DFT results

When FeAlO3 (space group R3c) is calculated with r²SCAN+U, the maximum local magnetic moment is 3.92 Bohr magnetons, the Js is 0.00 T and the FM stabilisation energy against the most favourable competing order is -138 meV per magnetic atom. When FeAlO3 (orthorhombic, Pna21) is measured, the saturation moment per atom is 0.08 μB (powder, approximate, spontaneous magnetization per Fe).
We ran r²SCAN+U on Ba4Ag2Mn2O2(AsO3)(AsO4)3 (space group P1) and found that its electron mass 13° off the a-axis is 5.8 m0 and its electron effective mass at 14° from the b axis is 11 m0.
We ran r²SCAN on PtNi7Ge4 (space group P-3m1) and found that its a is 4.003 angstrom, its cell parameter along the c axis is 10.35 angstrom, its theoretical density is 10.37 g cm⁻³ and its average nearest-neighbor distance is 2.389 angstrom.
We ran r²SCAN with HSE06 band edges on SrSi on N-terminated diamond(001) (remark: this method failed its lab check) and found that its n-type Schottky barrier height is 3.38 eV and its p-type Schottky barrier height is 1.92 eV.
We ran r²SCAN on MnCoAs (space group Pnma) and found that its ⟨V_Bader⟩(Mn) is 11.1 Å³, its ⟨V_Bader⟩(Co) is 11.6 Å³ and its ⟨V_Bader⟩(As) is 17.1 Å³.
We ran r²SCAN on K2Zn(SeO3)2 (space group R-3m) (at 300 K) and found that its phonon frequency at which cumulative κ_lat reaches 50% of the total is 60 cm⁻¹ and its phonon frequency at which cumulative κ_lat reaches 90% of the total is 200 cm⁻¹.
We ran r²SCAN on Hf3Zn2Ga4 (space group C2/m) and found that its resistivity–mean free path product along the worst axis is 40.7 ×10⁻¹⁶ Ω m².
We ran r²SCAN+rVV10 on KCd3Cl7·4H2O (space group P2_1/m) and found that its in-plane electron effective mass is 0.42 m0, its density of states effective mass for electrons is 0.43 m0, its effective density of states in the conduction band at 300 K is 7.2e+18 cm^-3, its energy distance from the lowest conduction band to the next is 0.59 eV, its effective mass (holes) is 3.4 m0 and its effective mass of holes within the layers is 2.9 m0.
When BaCu2Au9 (space group I4_1/amd) is calculated with r²SCAN, the V/N is 19 Å³/atom.
When Co2Cu3Al3 (space group Pmmm) is calculated with GGA-PBEsol, the net spin moment is 0.1 Bohr magnetons per atom.
When holes in Cs(NH3)NH2 (space group Pnma) is calculated with HSE06 + SOC (remark: The holes are so heavy that they may hop rather than move in bands, which the calculation assumes), the S (900 K, doping 1e+18 cm⁻³) is 836 uV/K, the S (900 K, doping 1e+19 cm⁻³) is 638 uV/K, the S (900 K, doping 1e+20 cm⁻³) is 439 uV/K and the S (900 K, doping 1e+21 cm⁻³) is 238 uV/K.
We ran DD-RSH-CAM with spin-orbit coupling on Zn4B6O13 (space group I-43m) and found that its calculated E_gap is 7.6 eV. In experiments on it, the band gap is 5.8 eV.
We ran r²SCAN on La5Ga2Ge5 (space group C2/m) and found that its real permittivity ε′ at 633 nm is 2.1 and its imaginary part of the dielectric function at 633 nm is 21.
We ran r²SCAN on half-Heusler TmAuSn and found that its shear modulus is 49.8 GPa, its Young modulus is 127 GPa, its Poisson's ratio σ is 0.28, its theoretical density is 11.1 g cm⁻³, its hydrostatic bulk modulus is 94.7 GPa and its elastic anisotropy (universal index) is 0.11.
We ran HSE06 + SOC on Ba2ZnBi2 (space group Ibam) and found that its S_undoped(300 K) is 22 uV/K, its S_undoped(600 K) is 27 uV/K and its S_undoped(900 K) is 26 uV/K.
When SrMg2WN4 (space group Pmn2_1) is calculated with r²SCAN + SOC, the spin-splitting energy ΔE (VB) is 0.00 meV and the conduction-band spin splitting is 0.00 meV.
We ran r²SCAN+rVV10 shifted to the HSE06 gap on CsAgMgBr4 (space group P2_1/m) and found that its refractive index n at 37° from [100] (λ = 589 nm) is 1.82, its index of refraction along b at a wavelength of 589 nm is 1.82 and its n(589 nm) at 13° from c is 1.85.
When GdSnO (space group P4/nmm) is calculated with r²SCAN, the near-Fermi-level density of states (DOS, window half-width ≈ 0.2 eV) is 0.201 states/eV per atom, the spin polarization around the Fermi energy is 2.80 %, the isotropic shear modulus μ (Hill approximation) is 30.36 GPa, the Hill Young's modulus EH is 80.29 GPa, the elastic stiffness coefficient c11 is 118.1 GPa and the elastic stiffness coefficient c12 is 57.68 GPa.
We ran r²SCAN on Co4Ni5 (space group I4/m) and found that its Drude plasma frequency is 6.39 eV, its RMS Fermi velocity is 4.26 ×10⁵ m/s, its product of electrical resistivity ρ and carrier mean free path λ is 7.30 ×10⁻¹⁶ Ω m², its lowest plasma frequency ωp is 5.92 eV, its plasma frequency along the direction where it is highest is 7.25 eV and its product of bulk resistivity and mean free path (ρ0λ) along the optimal axis is 4.74 ×10⁻¹⁶ Ω m².
We ran r²SCAN+rVV10 and r²SCAN on Sr2ScAlSe5 (space group Cmc2_1) and found that its largest longitudinal component of the piezoelectric stress tensor in any direction is 0.13 C/m2, its maximum d33 over all directions is 2.8 pC/N, its max. shear d coefficient is 6.9 pC/N, its magnitude of the hydrostatic piezoelectric coefficient dh is 3.1 pC/N, its maximum longitudinal piezoelectric voltage coefficient is 23.4 mV m/N and its (k_t²)_max is 0.2 %.
When a self-localized hole in ordered Mg0.5Zn0.5Se (space group R3m) is calculated with r²SCAN+rVV10 (remark: no self-trapped carrier was found), the polaron stabilization energy is 0.00 eV.
We ran r²SCAN with HSE06 band edges on an O dopant on a Sb site in NbFeSb half-Heusler (in the growth that favours it most) (remark: further charges may be stable) and found that its E_f(q = -1, EF = E_VBM) is 7.00 eV, its E_f(q = -2, EF = E_VBM) is 8.14 eV and its E_f(q = -3, EF = E_VBM) is 9.04 eV.
When TiNb4Zn (space group P4/mmm) is calculated with r²SCAN, the unscreened free-carrier plasma energy ħω_p is 5.03 eV, the smallest eigenvalue of the unscreened plasma frequency tensor is 3.80 eV, the lowest plasmon energy is 10.77 eV, the plasmonic quality factor −ε1/ε2 at 633 nm is 0.25, the solar-weighted absorptance of an optically thick sample is 35 % and the luminous transmittance of a 10 nm thick film is 21 %.
When CuNi2PtO5 (space group Cmmm) is calculated with r²SCAN+U (remark: the magnetic order is undecided), the net spin moment is 0.0 Bohr magnetons per atom.